Computed values

| Formula | Space group | Case | Functional | Remark | Result |
|---|---|---|---|---|---|
| bcc Cs(110)/cubic GaP(110) interface | - | - | r2SCAN+rVV10 | this method failed a lab check: work of separation | ideal work of separation 0.715 J/m² |
| L12 Ir<sub>3</sub>Ti | Pm-3m | pressure: 2 GPa | PBEsol+DMFT | - | largest paramagnetic-state d-shell local moment at long times 0.000 μ_B; largest instantaneous d-shell moment m<sub>inst</sub> 1.566 μ_B; mass enhancement factor 1.014 |